optPBE-vdW run on strontium niobium oxide (Sr₆NbO₈) [I4/mmm], N on the O site (N_O) (6-fold site), 1 of 16 replaced finished: density of states within about 0.4 eV of the Fermi level = 0.433 states/eV per atom
PBEsol run on Nb₂TeS₂ [Cm] finished: density of states within about 0.4 eV of the Fermi level = 0.385 states/eV per atom
HSEsol run on lithium niobium oxide (LiNb₄O₆) [Pmmm], neutral vacant Nb site (Va_Nb) (site 1 of 3), periodic cell with 33 atoms finished: density of states within about 0.4 eV of the Fermi level = 0.188 states/eV per atom
rVV10 run on Hf₂TaS₅Te [P3m1], Cl on the S site (Cl_S) (site 4 of 5), 1 of 20 replaced finished: density of states within about 0.4 eV of the Fermi level = 0.431 states/eV per atom